Ba2AuIrO6 (space group I4/m) by r²SCAN => density 8.73 g/cm³, energy above competing phases 100 meV/atom, cohesive energy 4.79 eV/atom
MgCu2-type SrAl$_{2}$ by MS2 => density of states within about 0.2 eV of the Fermi level 0.471 states/eV per atom
Li4ZnIrO6 (space group C2) by r²SCAN => lead of parallel spins over the best other order -50 meV per magnetic atom
MgWTeO$_{6}$ (space group P2$_{1}$2$_{1}$2, orthorhombic) by GGA-PBE => net moment 0.0 μB per atom
alpha-molybdenum diboride by GGA-PBEsol => elastic constant C33 428.9 GPa, elastic constant C44 155.5 GPa, Poisson's ratio (Hill average) 0.271, longitudinal speed of sound in a polycrystal 8.559 km/s, transverse speed of sound in a polycrystal 4.800 km/s, elastic Debye temperature 776.0 K [measured: MoB2 (phase not stated): Debye temperature 534 K (calorimetric, low-temperature heat capacity)]
BiSb$_{2}$Br$_{2}$ (space group C2/m, monoclinic) by r2SCAN+rVV10 => net moment 0.0 μB per atom
InScO$_{3}$ (indium scandium oxide) (space group P3m1, trigonal), (11$\bar{2}$0) slab, 6.7 Å film by HSE => theoretical smallest direct gap 3.388 eV
Cs$_{2}$EuI$_{4}$ (cesium europium iodide) (space group I4/mmm, tetragonal) by r²SCAN => density 3.97 g/cm³, energy above competing phases 23 meV/atom, cohesive energy 3.04 eV/atom
β-pentalithium aluminate by r²SCAN => density 2.27 g/cm³, energy above competing phases 5 meV/atom, cohesive energy 4.67 eV/atom [measured: Li5AlO4 (phase not stated): density 2.22 g/cm³]
LaOs$_{2}$Al$_{2}$B (lanthanum osmium aluminum boride) (space group P4/mmm, tetragonal) by PBEsol with the coupling to phonons => Sommerfeld coefficient γ 5.26 mJ/(mol K²)
Ca(OH)I (space group P63mc) by G0W0 with spin-orbit coupling => theoretical band gap 5.2 eV
Sc-Ag-Al compound ScAg$_{2}$Al (space group Fm$\bar{3}$m, cubic) by LDA => density of states within about 0.2 eV of the Fermi level 0.396 states/eV per atom, mean Fermi velocity 5.916 10⁵ m/s